| formula | symmetry | theory | result |
|---|---|---|---|
| β-germanium nitride | - | DFT (PBE) | cell volume (14 atoms) 177.7 Å³; volume per atom 12.70 Å³ |
| Cu2NiSiSe4 | Fmm2 | DFT (r2SCAN) | unit cell volume 656.3 Å³; number of atoms in the cell 32 |
| Pb$_2$SnSe$_3$ | No. 139 | DFT (r2SCAN) | volume of the unit cell 345.5 Å³; number of formula units Z 2 |
| ScSeO3Cl | P21/m | DFT (r2SCAN) | volume of the unit cell 209.0 Å³; number of formula units Z 2 |
| Nb5V | C2/m | r²SCAN+SOC | volume of the conventional unit cell (Z = 2) 207.2 Å³ |
| La$_2$GeSe | No. 59 | r²SCAN+rVV10 | volume of the unit cell (8 atoms) 237.1 Å³ |
| MoMnIrSi | No. 44 | SOGGA | cell volume (8 atoms) 104.0 Å³ |
| ordered Al$_{0.5}$Ga$_{1.5}$NSb | No. 156 | DFT (PBEsol) | cell volume V 141.8 Å³; number of atoms in the cell 8 |
| Zr$_5$NbC$_2$N$_4$ | No. 187 | PET-OMAD-S (machine-learned potential) | unit cell volume 141.8 Å³; number of formula units Z 1; volume per atom 11.82 Å³ |
| Cs$_2$TaSCl$_5$ | No. 107 | DFT (r2SCAN) | conventional cell volume (Z = 2) 567.8 Å³ |
| InY3Al2N6 | Cm | PET-MAD-S 1.6 (machine-learned potential) | unit cell volume 350.4 Å³; number of atoms in the cell 24 |
| BaZnO | No. 129 | DFT (r2SCAN) | unit cell volume 120.3 Å³; number of formula units Z 2 |
| copper germanide | No. 221 | DFT (PBEsol) | conventional cell volume 48.73 Å³; number of atoms in the cell 4; volume per atom 12.18 Å³ |
| rutile hafnium oxide | - | DFT (PBEsol) | cell volume V (6 atoms) 75.28 Å³; volume per atom 12.55 Å³ |
| RuNiAgAl | No. 216 | DFT (PBEsol) | cell volume V (Z = 4) 217.5 Å³; volume per atom 13.59 Å³ |
| KHgAs | No. 63 | r²SCAN+rVV10 | cell volume V 374.4 Å³; number of formula units Z 4 |